Simulation summary

We ran PET-MAD-S 1.6 (machine-learned potential) on SrCuAsF in P4/nmm and found that its lowest optical phonon at the zone centre (negative if imaginary) is 76.05 cm⁻¹.

We ran r²SCAN on the 119Sn Mössbauer spectrum of IrPt2Sn4 in R-3m and found that its mean isomer shift against CaSnO3 or SnO2 is 1.86 mm/s.

When Zr2Mn5B4 in Fmmm is calculated with r²SCAN, the log moment slope with log volume is 2.48 and the hydrostatic bulk modulus is 161 GPa.

When Sc2HfTaC4 in P2/m is calculated with r²SCAN, the colour CIELAB (L*) is 71, the colour CIELAB (a*) is 2, the colour CIELAB (b*) is 3 and the colour CIELAB (C*) is 4.

We ran r2SCAN+rVV10 on C11H11NO4 in P-1 and found that its energy above hull is 146 meV/atom, its cohesive energy is 5.08 eV/atom and its density is 1.61 g/cm³.

When SrMg2Au2Pb2 in R-3m is calculated with HSE06, the formation energy is -0.4 eV per atom.

We ran r²SCAN on MgSi2 in P4_332 and found that its density is 2.31 g/cm³, its energy above competing phases is 343 meV/atom, its cohesive energy is 3.44 eV/atom and its states at Fermi level is 0.34 per eV per atom.

When CH3NH3InI3 in Pm is calculated with r2SCAN+rVV10, the permittivity at 633 nm (ε1) is 3.7 and the permittivity at 633 nm (ε2) is 0.83.

When the (110) surface of VN in I41md (7.5 Å film) is calculated with r²SCAN, the surface electron affinity is 3.0 eV.

When HgI2 in Cmc21 is calculated with GW (G0W0 from PBE), the calculated smallest direct gap is 3.438 eV. As measured, HgI2 (tetragonal, P42/nmc) has a band gap of 2.15 eV.

We ran r2SCAN+rVV10 on La4Sb3Te in I4/mmm and found that its nearest neighbours (La–Sb) is 3.21 Å and its nearest neighbours (La–Te) is 3.26 Å.

When BaIr2Ga5 in Immm is calculated with SevenNet-0 (machine-learned potential), the shear modulus (Hill average) is 10.68 GPa, the Young's modulus (Hill average) is 29.98 GPa, the Poisson's ratio (Hill average) is 0.403, the longitudinal speed of sound in a polycrystal is 2.736 km/s, the transverse speed of sound in a polycrystal is 1.102 km/s and the elastic Debye temperature is 135.7 K.